{"formula": "Li2BiPuO6", "sg": "R-3", "xc": "r²SCAN+U", "mean Li Bader volume [Å³]": 3.1, "mean Bi Bader volume [Å³]": 17.8, "mean Pu Bader volume [Å³]": 13.0, "mean O Bader volume [Å³]": 15.3}
{"formula": "Cl₄Hg₂K₂O₃S", "sg": "P2₁/m", "xc": "r2SCAN", "mean K Bader volume [Å³]": 21.1, "mean Hg Bader volume [Å³]": 23.0, "mean O Bader volume [Å³]": 18.4, "mean S Bader volume [Å³]": 6.9, "mean Cl Bader volume [Å³]": 31.3}
{"formula": "Ga₃La₂PdPt₄", "sg": "P4̄m2", "xc": "r2SCAN", "mean La Bader volume [Å³]": 20.7, "mean Pd Bader volume [Å³]": 18.8, "mean Pt Bader volume [Å³]": 23.0, "mean Ga Bader volume [Å³]": 14.0}
{"formula": "VRuP", "sg": "Pnma", "xc": "r2SCAN", "mean V Bader volume [Å³]": 10.0, "mean Ru Bader volume [Å³]": 15.3, "mean P Bader volume [Å³]": 14.4}
{"formula": "Sc2PdAg", "sg": "P4/mmm", "xc": "r2SCAN", "mean Sc Bader volume [Å³]": 11.5, "mean Pd Bader volume [Å³]": 26.1, "mean Ag Bader volume [Å³]": 26.5}
{"formula": "Ca₂Rh₂Sn", "sg": "Immm", "xc": "r2SCAN", "mean Ca Bader volume [Å³]": 14.2, "mean Rh Bader volume [Å³]": 27.5, "mean Sn Bader volume [Å³]": 26.6}
{"formula": "rhombohedral CrCl3", "sg": "R-3", "xc": "r²SCAN+U+rVV10", "mean Cr Bader volume [Å³]": 9.0, "mean Cl Bader volume [Å³]": 26.6}
{"formula": "In₃Li₁₃", "sg": "Fd3̄m", "xc": "r2SCAN", "mean Li Bader volume [Å³]": 4.3, "mean In Bader volume [Å³]": 79.0}
{"formula": "Al₃La₅Ni₂", "sg": "Cmcm", "xc": "r2SCAN", "mean La Bader volume [Å³]": 27.2, "mean Ni Bader volume [Å³]": 22.9, "mean Al Bader volume [Å³]": 24.9}
{"formula": "Au₄MgZn₂", "sg": "I4/mmm", "xc": "r2SCAN", "mean Mg Bader volume [Å³]": 5.6, "mean Au Bader volume [Å³]": 23.7, "mean Zn Bader volume [Å³]": 11.5}
{"formula": "Cl₆CsNaTh", "sg": "P3̄1c", "xc": "r²SCAN+rVV10", "mean Cs Bader volume [Å³]": 39.6, "mean Na Bader volume [Å³]": 9.1, "mean Th Bader volume [Å³]": 20.2, "mean Cl Bader volume [Å³]": 37.0}
{"formula": "CaCsF₆Pu", "sg": "Imma", "xc": "r²SCAN+U", "mean Cs Bader volume [Å³]": 41.3, "mean Ca Bader volume [Å³]": 11.6, "mean Pu Bader volume [Å³]": 19.6, "mean F Bader volume [Å³]": 18.6}
{"formula": "Cs₄H₂S", "sg": "I4̄2d", "xc": "r²SCAN+rVV10", "mean Cs Bader volume [Å³]": 39.8, "mean H Bader volume [Å³]": 22.1, "mean S Bader volume [Å³]": 39.7}
{"formula": "Ti4Cr2In5", "sg": "P2/m", "xc": "r2SCAN", "mean Ti Bader volume [Å³]": 12.8, "mean Cr Bader volume [Å³]": 17.6, "mean In Bader volume [Å³]": 24.6}
{"formula": "C₁₀H₆O₆", "sg": "C2/c", "xc": "r²SCAN+rVV10", "mean C Bader volume [Å³]": 9.1, "mean H Bader volume [Å³]": 4.3, "mean O Bader volume [Å³]": 15.7}
{"formula": "HgNi₄Np", "sg": "F4̄3m", "xc": "r2SCAN", "mean Np Bader volume [Å³]": 18.0, "mean Ni Bader volume [Å³]": 12.3, "mean Hg Bader volume [Å³]": 18.7}
{"formula": "Ca₂PdZn₅", "sg": "Cmcm", "xc": "r2SCAN", "mean Ca Bader volume [Å³]": 14.2, "mean Pd Bader volume [Å³]": 30.1, "mean Zn Bader volume [Å³]": 19.1}
{"formula": "AsHg", "sg": "R3̄m", "xc": "r²SCAN+rVV10", "mean Hg Bader volume [Å³]": 30.6, "mean As Bader volume [Å³]": 23.3}
{"formula": "Fe2TaSi", "sg": "Cmcm", "xc": "r2SCAN", "mean Fe Bader volume [Å³]": 12.4, "mean Ta Bader volume [Å³]": 14.2, "mean Si Bader volume [Å³]": 13.2}
{"formula": "AsC₂GaSc₄", "sg": "P6̄m2", "xc": "r2SCAN", "mean Sc Bader volume [Å³]": 10.5, "mean Ga Bader volume [Å³]": 30.2, "mean C Bader volume [Å³]": 17.6, "mean As Bader volume [Å³]": 26.6}
{"formula": "La₅N₂Sn₂", "sg": "P4/mmm", "xc": "r²SCAN+rVV10", "mean La Bader volume [Å³]": 24.2, "mean Sn Bader volume [Å³]": 47.2, "mean N Bader volume [Å³]": 17.8}
{"formula": "Al₂Ga₄Mg₃", "sg": "C2/m", "xc": "r2SCAN", "mean Mg Bader volume [Å³]": 7.8, "mean Ga Bader volume [Å³]": 31.4, "mean Al Bader volume [Å³]": 12.7}
{"formula": "Nb12WO33", "sg": "C2", "xc": "r2SCAN", "mean Nb Bader volume [Å³]": 9.4, "mean W Bader volume [Å³]": 10.8, "mean O Bader volume [Å³]": 15.1}
{"formula": "CsNa₂O₄Sb", "sg": "I4̄2m", "xc": "r2SCAN", "mean Cs Bader volume [Å³]": 33.3, "mean Na Bader volume [Å³]": 9.7, "mean Sb Bader volume [Å³]": 13.6, "mean O Bader volume [Å³]": 19.8}
{"formula": "Ag₈Ca₃Sr", "sg": "R3m", "xc": "r2SCAN", "mean Sr Bader volume [Å³]": 20.0, "mean Ca Bader volume [Å³]": 15.6, "mean Ag Bader volume [Å³]": 25.5}
{"formula": "BrCrO", "sg": "Pmmn", "xc": "r²SCAN+U+rVV10", "mean Cr Bader volume [Å³]": 8.6, "mean O Bader volume [Å³]": 11.9, "mean Br Bader volume [Å³]": 31.7}
{"formula": "CrFe2Ir", "sg": "I4/mmm", "xc": "r2SCAN", "mean Cr Bader volume [Å³]": 10.3, "mean Fe Bader volume [Å³]": 11.2, "mean Ir Bader volume [Å³]": 19.4}
{"formula": "CaIn₆Pd", "sg": "P4/mmm", "xc": "r2SCAN", "mean Ca Bader volume [Å³]": 17.3, "mean Pd Bader volume [Å³]": 22.0, "mean In Bader volume [Å³]": 27.2}
{"formula": "HgPSe2S", "sg": "P-1", "xc": "r²SCAN+rVV10", "mean Hg Bader volume [Å³]": 23.0, "mean P Bader volume [Å³]": 13.2, "mean Se Bader volume [Å³]": 30.9, "mean S Bader volume [Å³]": 30.1}
{"formula": "GaAlN2", "sg": "I-42d", "xc": "r2SCAN", "mean Ga Bader volume [Å³]": 9.2, "mean Al Bader volume [Å³]": 3.8, "mean N Bader volume [Å³]": 15.3}
{"formula": "Ba₂O₁₁Te₂V₂", "sg": "P2₁/m", "xc": "r2SCAN", "mean Ba Bader volume [Å³]": 25.0, "mean V Bader volume [Å³]": 7.7, "mean Te Bader volume [Å³]": 17.0, "mean O Bader volume [Å³]": 16.2}
{"formula": "Al₅Co", "sg": "I4/mcm", "xc": "r2SCAN", "mean Co Bader volume [Å³]": 30.6, "mean Al Bader volume [Å³]": 12.2}